First-principles data

Task: estimate the r2SCAN result for Pd3AuGa4 in R3.
Answer: elastic modulus c11 208 GPa, elastic modulus c12 102 GPa, elastic modulus c13 102 GPa, elastic modulus c33 217 GPa, elastic modulus c44 57.7 GPa and elastic modulus c14 4.8 GPa

Q: What does r2SCAN give for TiPt6Al in #123?
A: The elastic modulus c11 is 359 GPa, the elastic modulus c12 is 197 GPa, the elastic modulus c13 is 200 GPa, the elastic modulus c33 is 357 GPa, the elastic modulus c44 is 122 GPa and the elastic modulus c66 is 126 GPa.

Q: What does r2SCAN give for RbSbB2O6 in #9?
A: The elastic modulus c11 is 84.4 GPa, the elastic modulus c12 is 35.0 GPa, the elastic modulus c13 is 80.0 GPa, the elastic modulus c22 is 179 GPa, the elastic modulus c23 is 24.7 GPa and the elastic modulus c33 is 122 GPa.

Q: What does r2SCAN give for TaMnRuGe in #216?
A: The elastic modulus c11 is 425 GPa, the elastic modulus c12 is 174 GPa and the elastic modulus c44 is 117 GPa.

Task: estimate the r2SCAN+rVV10 result for Mg(BF4)2 in #12.
Answer: elastic modulus c46 -3.4 GPa

Task: estimate the r2SCAN result for HgVTeO6 in #15.
Answer: elastic modulus c44 23.1 GPa, elastic modulus c55 26.3 GPa, elastic modulus c66 57.0 GPa, elastic modulus c15 7.6 GPa, elastic modulus c25 10.0 GPa and elastic modulus c35 13.9 GPa

Q: What does r2SCAN give for NbVNi6 in Pmm2?
A: The elastic modulus c11 is 397 GPa, the elastic modulus c12 is 141 GPa, the elastic modulus c13 is 161 GPa, the elastic modulus c22 is 396 GPa, the elastic modulus c23 is 168 GPa and the elastic modulus c33 is 375 GPa.

Q: What does r2SCAN+rVV10 give for Sr2Sn2N in #11?
A: The elastic modulus c44 is 26.0 GPa, the elastic modulus c55 is 15.4 GPa, the elastic modulus c66 is 19.1 GPa, the elastic modulus c25 is 3.4 GPa and the elastic modulus c35 is -1.7 GPa.

Task: estimate the r2SCAN+rVV10 result for C12H8Cl2N4Ni in Fdd2.
Answer: elastic modulus c44 1.5 GPa, elastic modulus c55 0.4 GPa and elastic modulus c66 7.7 GPa

Task: estimate the r2SCAN+rVV10 result for PtIn2Bi2Se2 in C2/m.
Answer: elastic modulus c11 96.0 GPa, elastic modulus c12 42.3 GPa, elastic modulus c13 43.2 GPa, elastic modulus c22 81.2 GPa, elastic modulus c23 33.5 GPa and elastic modulus c33 106 GPa

Task: estimate the r2SCAN result for Ca3Ag2Zn in Cmmm.
Answer: elastic modulus c11 59.4 GPa, elastic modulus c12 29.6 GPa, elastic modulus c13 29.9 GPa, elastic modulus c22 59.3 GPa, elastic modulus c23 29.9 GPa and elastic modulus c33 57.1 GPa

Q: What does r2SCAN give for MgZn12Ga6 in #148 (remark: elastically unstable)?
A: The elastic modulus c11 is 80.0 GPa, the elastic modulus c12 is 68.0 GPa, the elastic modulus c13 is 75.2 GPa, the elastic modulus c33 is 81.5 GPa, the elastic modulus c44 is 27.6 GPa and the elastic modulus c14 is -6.3 GPa.

Task: estimate the r2SCAN result for HfPSe in #71.
Answer: elastic modulus c11 185 GPa, elastic modulus c12 41.7 GPa, elastic modulus c13 67.0 GPa, elastic modulus c22 316 GPa, elastic modulus c23 69.1 GPa and elastic modulus c33 217 GPa

Task: estimate the r2SCAN+rVV10 result for BaIn2As2 in #11.
Answer: elastic modulus c44 17.7 GPa, elastic modulus c55 19.5 GPa, elastic modulus c66 45.5 GPa, elastic modulus c15 -6.2 GPa, elastic modulus c25 -1.9 GPa and elastic modulus c35 -13.0 GPa

Task: estimate the r2SCAN+rVV10 result for C13H15BrO3 in #4.
Answer: elastic modulus c44 8.5 GPa, elastic modulus c55 6.5 GPa, elastic modulus c66 6.3 GPa, elastic modulus c15 -3.1 GPa, elastic modulus c25 -0.3 GPa and elastic modulus c35 -7.5 GPa

Q: What does r2SCAN give for Sr5InGe2 in #140?
A: The elastic modulus c11 is 58.8 GPa, the elastic modulus c12 is 17.8 GPa, the elastic modulus c13 is 17.6 GPa, the elastic modulus c33 is 45.3 GPa, the elastic modulus c44 is 17.6 GPa and the elastic modulus c66 is 29.6 GPa.

Q: What does r2SCAN give for BaCu(SO4)2 in #2?
A: The elastic modulus c45 is 2.7 GPa, the elastic modulus c46 is -1.5 GPa and the elastic modulus c56 is -11.4 GPa.

Q: What does r2SCAN give for Sr2CuIn3 in #8?
A: The elastic modulus c46 is 7.2 GPa.

Q: What does r2SCAN+U give for NiIrO4 in #65?
A: The elastic modulus c11 is 429 GPa, the elastic modulus c12 is 49.8 GPa, the elastic modulus c13 is 111 GPa, the elastic modulus c22 is 294 GPa, the elastic modulus c23 is 142 GPa and the elastic modulus c33 is 442 GPa.

Q: What does r2SCAN+rVV10 give for C2H10N2Nd2O16S4 in #2?
A: The elastic modulus c24 is 2.1 GPa, the elastic modulus c25 is 2.8 GPa, the elastic modulus c26 is -3.3 GPa, the elastic modulus c34 is -4.6 GPa, the elastic modulus c35 is -11.1 GPa and the elastic modulus c36 is -1.0 GPa.

Q: What does r2SCAN+U give for YFeGe2O7 in #12?
A: The elastic modulus c46 is -27.6 GPa.

Q: What does r2SCAN give for MgZrF6 in Fm-3m?
A: The elastic modulus c11 is 202 GPa, the elastic modulus c12 is 21.3 GPa and the elastic modulus c44 is 21.0 GPa.

Q: What does r2SCAN+rVV10 give for Sn4AsTe2Se in #10?
A: The elastic modulus c11 is 88.2 GPa, the elastic modulus c12 is 34.2 GPa, the elastic modulus c13 is 42.2 GPa, the elastic modulus c22 is 88.6 GPa, the elastic modulus c23 is 45.1 GPa and the elastic modulus c33 is 77.7 GPa.

Q: What does r2SCAN give for Zr3NiPd3As4 in Pm?
A: The elastic modulus c11 is 186 GPa, the elastic modulus c12 is 102 GPa, the elastic modulus c13 is 91.1 GPa, the elastic modulus c22 is 201 GPa, the elastic modulus c23 is 106 GPa and the elastic modulus c33 is 244 GPa.